Formula & Symmetry & Theory & Result \\
\hline
HfF2 & I4/mmm & MACE-MPA-0 (machine-learned potential) & unit cell volume 73.82 Å³; number of formula units Z 2; volume per atom 12.30 Å³ \\
orthorhombic CrFBr$_{2}$ & Immm, #71 & rev-vdW-DF2 & unit cell volume 171.9 Å³; number of atoms in the cell 8 \\
hexagonal MgB & P6$_{3}$/mmc, #194 & r²SCAN & unit cell volume (12 atoms) 175.2 Å³ \\
trigonal Tl$_{2}$MgO$_{2}$ & P$\bar{3}$m1, #164 & r2SCAN+rVV10 & unit cell volume (5 atoms) 82.35 Å³ \\
orthorhombic TaMo$_{7}$ & Immm, #71 & PET-MAD-S 1.6 (machine-learned potential) & unit cell volume (Z = 2) 256.2 Å³ \\
cubic Li$_{2}$LuAg & Fm$\bar{3}$m, #225 & r²SCAN & unit cell volume 295.5 Å³; number of atoms in the cell 16 \\
tetragonal FeCoGa & I4mm, #107 & WC & unit cell volume (Z = 2) 70.44 Å³ \\
monoclinic In$_{5}$AlN$_{6}$ & Pm, #6 & BEEF-vdW & unit cell volume 183.1 Å³; number of formula units Z 1 \\
orthorhombic ordered Cd$_{0.5}$Zn$_{0.5}$S & Pna2$_{1}$, #33 & HSE06+D3 & unit cell volume (16 atoms) 347.2 Å³; volume per atom 21.70 Å³ \\
CoPt4Ni3 & P4mm & PET-OMat-S (machine-learned potential) & unit cell volume 107.1 Å³; number of atoms in the cell 8 \\
rhombohedral ThZr$_{6}$Ni$_{7}$In$_{3}$PbBi$_{3}$ & R3, #146 & r2SCAN+rVV10 & unit cell volume (hexagonal axes) 1264 Å³; number of formula units Z 3 \\
tetragonal CaCu$_{2}$SiP & I4mm, #107 & optB88-vdW & unit cell volume (Z = 2) 162.1 Å³ \\